Calculated properties

Q: What does r²SCAN give for B4 magnesium sulfide?
A: The spontaneous polarization is 54.4 μC cm⁻², the upper bound on the polarization switching barrier is 39.2 meV/atom, the upper bound to the double-well depth of the polar distortion is -22.5 meV/atom, the upper limit of the intrinsic coercive field is 18.8 MV/cm and the energy of the nonpolar reference structure relative to the polar phase is 25.3 meV/atom.

Q: What does r²SCAN give for monoclinic Sr₃CaTi₄O₁₂ (No. 5)?
A: The spontaneous polarization is 16.0 μC cm⁻², the upper bound on the polarization switching barrier is 7.8 meV/atom, the upper bound to the double-well depth of the polar distortion is 7.8 meV/atom, the upper limit of the intrinsic coercive field is 10.2 MV/cm and the energy of the nonpolar reference structure relative to the polar phase is 7.8 meV/atom.

Task: estimate the r2SCAN, at 0 K, by one route result for lithium niobate-type magnesium titanate.
Answer: spontaneous polarization 108.5 μC cm⁻²